Simulation summary

ZrSiGe2 [#115]; DFT-PBEsol; volume of the unit cell (Z = 1): 97.50 Å³
SrPdCuAsSb [#129]; DFT-r2SCAN; volume of the unit cell: 211.1 Å³; number of atoms in the cell: 10
Lu3Zn4Si2 [#189]; HSEsol+SOC; volume of the unit cell: 157.9 Å³; number of atoms in the cell: 9
Nb3CN2 [P-62m]; DFT-r2SCAN; volume of the unit cell: 66.28 Å³; number of atoms in the cell: 6
Ta2VN5 [#61]; DFT-r2SCAN; volume of the unit cell: 780.8 Å³; number of atoms in the cell: 64; volume per atom: 12.20 Å³
CuAu-I ordered In0.5Ga0.5As [#115]; PET-MAD-S 1.6 (machine-learned potential); volume of the unit cell: 102.3 Å³; number of atoms in the cell: 4
YScN2 [#123]; DFT-PBE; volume of the unit cell (Z = 1): 52.89 Å³; volume per atom: 13.22 Å³
In4Ga3AlSb8 [#115]; DFT-r2SCAN; volume of the unit cell: 511.9 Å³; number of formula units Z: 1; volume per atom: 31.99 Å³
SrNi2Ge [P63/mmc]; r²SCAN+rVV10; volume of the unit cell (8 atoms): 150.2 Å³
Ca3STe2 [I4/mmm]; DFT-r2SCAN; volume of the unit cell: 355.2 Å³; number of formula units Z: 2
CuBiPCl [P3m1]; DFT (LDA); volume of the unit cell (4 atoms): 98.24 Å³; volume per atom: 24.56 Å³
CrCdAlF6 [#149]; r²SCAN+rVV10 (remark: doubtful: it relaxed to a cell whose proportions differ from the given one's by over 8%); volume of the unit cell (Z = 1): 135.0 Å³